DFT results

| compound | symmetry | theory | remark | magnetic moment per formula unit [μB] |
|---|---|---|---|---|
| Mg$_{2}$CrB$_{6}$ | No. 191 | DFT-r2SCAN | other calculations of this phase find no net moment | 2.22 |
| Cs$_{12}$Ag$_{5}$BiCuTa$_{5}$Te$_{24}$ | No. 22 | r2SCAN+rVV10 | - | 0.00 |
| RhTaO$_{4}$ | No. 65 | DFT-r2SCAN | - | 0.00 |
| La$_{8}$Ge$_{5}$As | No. 82 | DFT-r2SCAN | - | 0.00 |
| Ca3Ga3N5 | P-1 | DFT (LDA) | - | 0.00 |
| Fe5Rh2Pd2 | C2/m | DFT-r2SCAN | - | 17.69 |
| Nb$_{3}$Se$_{2}$S$_{4}$ | No. 156 | r2SCAN+rVV10 | - | 2.55 |
| MnNi3Ga2 | P-3m1 | vdW-DF2 | other calculations of this phase find no net moment | 3.72 |
| Th$_{2}$(CN$_{2}$)N$_{2}$ | No. 194 | DFT-r2SCAN | - | 0.00 |
| CuNi$_{3}$Fe$_{8}$O$_{16}$ | No. 5 | DFT-r2SCAN | another spin order may be lower | 1.01 |
| La$_{3}$LuO$_{6}$ | No. 14 | DFT-r2SCAN | - | 0.00 |
| Li3Sr4As3F2 | R3m | DFT-r2SCAN | - | 0.00 |
| Ag$_{2}$GeTeSe$_{2}$ | No. 44 | r2SCAN+rVV10 | - | 0.00 |
| MgZr$_{3}$Co$_{2}$ | No. 123 | DFT-r2SCAN | other calculations of this phase find no net moment | 2.40 |
| Li$_{4}$WO$_{5}$ | No. 15 | DFT-r2SCAN | - | 0.00 |
| Ir$_{6}$Sn$_{5}$SiB | No. 189 | DFT-r2SCAN | - | 0.00 |
| Na$_{2}$VAs$_{2}$ | No. 72 | DFT-r2SCAN | - | 0.00 |
| MnFe$_{6}$Co$_{4}$Al | No. 129 | DFT-r2SCAN | - | 24.57 |
| CuF | No. 216 | RPBE | - | 0.00 |
| Rb4AuTlSn3 | Cc | DFT-PBE | - | 0.00 |
| NaYGeS3 | P21/m | r2SCAN+rVV10 | - | 0.00 |
| MgCdSn$_{2}$As$_{4}$ | No. 82 | DFT-r2SCAN | - | 0.00 |
| Pb4Fe3ScO4(BO3)4 | P21/c | r2SCAN+U+rVV10 | - | 5.00 |
| KSn$_{2}$H | No. 156 | r2SCAN+rVV10 | - | 0.00 |